First-principles data

According to r2SCAN with spin–orbit coupling, monoclinic K2SiSe3 (C2/m) has a spin-orbit-induced spin splitting in the valence band of 0.00 meV, a coefficient α of the SOC-induced valence-band spin splitting of 0.00 eV Å, a spin splitting Δ_CB of 0.00 meV and a spin-splitting parameter α of the conduction band of 0.00 eV Å.

According to r2SCAN, hexagonal La4VOSe6 (P6_3mc) has an absolute value of the nuclear quadrupole coupling constant of oxygen of 0.431 MHz and an O NQR frequency ν_NQR (highest line) of 0.129 MHz.

At the r2SCAN level, trigonal zinc sulfide (P3m1) shows a m*_DOS (electrons) of 0.20 m_0, an effective density of states in the conduction band at room temperature of 2.3e+18 cm⁻³, an energy difference between the first and second conduction bands of 0.01 eV, a hole effective mass m_p* of 1.4 m_0, a m_dh* of 1.9 m_0 and a N_V (300 K) of 6.6e+19 cm⁻³. Experimentally, ZnS (phase not stated) has a hole mass of 0.59 m_e.

At the r2SCAN level, FeMn4Ge3 (P4/mmm) shows a calculated band gap of 0.00 eV.

According to r2SCAN, rhombohedral NaTbS2 (R-3m) has a conduction-band Fröhlich electron–phonon coupling constant of 1.89, an electron polaron stabilization energy of 73 meV, a polaron mass for electrons of 0.80 m_0, a hole Fröhlich coupling constant of 2.29, a binding energy E_pol of a hole polaron of 88 meV and a polaron-renormalised hole mass of 1.5 m_0.

According to r2SCAN+U, LTO Nd2NiO4 (remark: has imaginary modes) has a minimum phonon frequency (negative if imaginary) of -47 cm^-1 and a maximum phonon wavenumber of 712 cm^-1.

According to r2SCAN with HSE06 band edges, a Rh interstitial in orthorhombic RhSbS3 (Pnma) (remark: further charges may be stable) has a (+3/+2) CTL above the VBM of 0.41 eV, a (+3/+2) CTL below the CBM of 0.83 eV, a (+2/0) CTL above the VBM of 0.59 eV, a (+2/0) CTL below the CBM of 0.66 eV, an acceptor ionization energy (0/−1) of 0.69 eV and a (0/−1) CTL below the CBM of 0.56 eV.

According to r2SCAN, triclinic Mg2WMoO6 (P1) has a Néel point of 206 K, a magnetic transition temperature (MFA) of 323 K, a Weiss temperature of -86 K, a magnon energy bandwidth of 193 meV, a maximum magnon propagation speed of 28 km s⁻¹ and a lowest magnon velocity of 13 km s⁻¹.

According to r2SCAN with HSE06 band edges, a Zn interstitial in orthorhombic Mg3ZnO4 (Pmmm) (remark: further charges may be stable) has a (+2/+1) CTL above the VBM of 4.01 eV, a (+2/+1) CTL below the CBM of 0.87 eV, a (+1/0) CTL above the VBM of 4.30 eV and a donor ionization energy (+1/0) of 0.58 eV.

According to r2SCAN, monoclinic Sc5HfN6 (C2/m) (uniaxially strained by -0.5% along [100]) has a density of states within about 0.4 eV of the Fermi energy of 0.122 states/eV per atom, an E_strained − E_unstrained of 0.422 meV atom⁻¹ and an axial stress under uniaxial loading (tensile positive) of -2.114 GPa.

At the r2SCAN level, trigonal ZrNb3V8 (P3m1) shows a shortest V–V bond length of 2.49 Å, a distance between the nearest niobium and vanadium atoms of 2.87 Å and a distance between the nearest zirconium and vanadium atoms of 2.97 Å.

According to r2SCAN+rVV10, rhombohedral La7Br12Cl (R-3) has an elastic modulus c11 of 47.3 GPa, an elastic modulus c12 of 16.0 GPa, an elastic modulus c13 of 20.1 GPa, an elastic modulus c33 of 45.5 GPa, an elastic modulus c44 of 19.7 GPa and an elastic modulus c14 of 8.3 GPa.

According to optB86b-vdW, tetragonal ScZrSi2Sb2 (P4mm) has an atomic volume of 20.4 Å³ per atom.

According to r2SCAN with HSE06 band edges, a Na vacancy defect in triclinic sodium metaphosphate (P-1) (atomic position 2i: 0.06, 0.25, 0.28) (remark: further charges may be stable) has an acceptor ionization energy (0/−1) of 2.24 eV and a (0/−1) CTL below the CBM of 4.96 eV.

At the r2SCAN level, orthorhombic Ti2NiC (Cmcm) shows a distance between the nearest titanium and carbon atoms of 2.06 Å and a shortest Ni–Ni bond length of 2.36 Å.

At the r2SCAN+U+rVV10 level, orthorhombic Na5CrCl8 (Cmmm) shows an E_above_hull of 12 meV atom⁻¹ and a crystal density of 2.26 g/cm³.